Simulation summary

| Crystal | Symmetry | Functional | Result |
|---|---|---|---|
| AgSn3Sr2 | #69 | r2SCAN meta-GGA | ρλ along the worst axis 131 ×10⁻¹⁶ Ω m² |
| PrRu2Al10 | Cmcm | r2SCAN meta-GGA | ρλ along the worst axis 46.8 ×10⁻¹⁶ Ω m² |
| MgSr4Zn | #123 | r2SCAN meta-GGA | ρλ along the worst axis 24.9 ×10⁻¹⁶ Ω m² |
| PPd2SnSr | #129 | r2SCAN meta-GGA | ρλ along the worst axis 14.9 ×10⁻¹⁶ Ω m² |
| GaSi2Ti8 | #12 | r2SCAN meta-GGA | ρλ along the worst axis 56.8 ×10⁻¹⁶ Ω m² |
| AlB2Co5Zr2 | #127 | r2SCAN meta-GGA | ρλ along the worst axis 39.1 ×10⁻¹⁶ Ω m²; spin polarization P of the electric current 67 % |
| CaRhSr | #64 | r2SCAN meta-GGA | ρλ along the worst axis 49.3 ×10⁻¹⁶ Ω m²; spin polarization P of the electric current -13 % |
| CuGa3Gd2 | #156 | r2SCAN meta-GGA | ρλ along the worst axis 139 ×10⁻¹⁶ Ω m² |
| C3N2OTi6 | #12 | r2SCAN meta-GGA | ρλ along the worst axis 15.8 ×10⁻¹⁶ Ω m² |
| BiCa2Ge2 | #127 | r2SCAN+rVV10 | ρλ along the worst axis 38.6 ×10⁻¹⁶ Ω m² |
| Mo6Nb5Ti | #71 | r2SCAN meta-GGA | ρλ along the worst axis 8.40 ×10⁻¹⁶ Ω m² |
| PtSrZn11 | #12 | r2SCAN meta-GGA | ρλ along the worst axis 17.1 ×10⁻¹⁶ Ω m² |
| AuNi3Sc4 | #166 | r2SCAN meta-GGA | ρλ along the worst axis 9.41 ×10⁻¹⁶ Ω m² |
| Au2La3Sc | #72 | r2SCAN meta-GGA | ρλ along the worst axis 27.1 ×10⁻¹⁶ Ω m² |
| AcBa2CeSe4 | #10 | r2SCAN+rVV10 | ρλ along the worst axis 28.4 ×10⁻¹⁶ Ω m² |
| Ru5Ta6W | #71 | r2SCAN meta-GGA | ρλ along the worst axis 14.9 ×10⁻¹⁶ Ω m² |
| AlNb3V8 | #156 | r2SCAN meta-GGA | ρλ along the worst axis 34.6 ×10⁻¹⁶ Ω m² |
| CuGaNi2 | #59 | r2SCAN meta-GGA | ρλ along the worst axis 13.2 ×10⁻¹⁶ Ω m² |
| Al2Au8Mg | #12 | r2SCAN meta-GGA | ρλ along the worst axis 17.8 ×10⁻¹⁶ Ω m² |
| ScHf2Cu4Ge4 | Immm | r2SCAN meta-GGA | ρλ along the worst axis 33.4 ×10⁻¹⁶ Ω m² |
| Ga3GePt4Y2 | #115 | r2SCAN meta-GGA | ρλ along the worst axis 84.7 ×10⁻¹⁶ Ω m² |
| ZrTaCu2Ge4 | P4mm | r2SCAN meta-GGA | ρλ along the worst axis 85.5 ×10⁻¹⁶ Ω m² |
| Cu3GaHf2 | #69 | r2SCAN meta-GGA | ρλ along the worst axis 18.7 ×10⁻¹⁶ Ω m² |
| hexagonal barium titanium selenide | - | r2SCAN+rVV10 | ρλ along the worst axis 131 ×10⁻¹⁶ Ω m² |
| Rh5SiTi | #123 | r2SCAN meta-GGA | ρλ along the worst axis 10.7 ×10⁻¹⁶ Ω m² |
| FeO6Ru2 | #136 | r2SCAN+U | ρλ along the worst axis 115 ×10⁻¹⁶ Ω m² |
| MgRu2Zn | #99 | r2SCAN meta-GGA | ρλ along the worst axis 101 ×10⁻¹⁶ Ω m² |
| Sr2PtZn4Ge3 | P-4m2 | r2SCAN meta-GGA | ρλ along the worst axis 37.1 ×10⁻¹⁶ Ω m² |
| Fe2LaO6Pb | #44 | r2SCAN+U | ρλ along the worst axis 46.3 ×10⁻¹⁶ Ω m²; spin polarization P of the electric current 100 % |
| RhZn4 | #87 | r2SCAN meta-GGA | ρλ along the worst axis 11.2 ×10⁻¹⁶ Ω m² |
| MgNb2Pt9 | #123 | r2SCAN meta-GGA | ρλ along the worst axis 58.6 ×10⁻¹⁶ Ω m² |
| AuBi3Rh | #14 | r2SCAN+rVV10 | ρλ along the worst axis 32.1 ×10⁻¹⁶ Ω m² |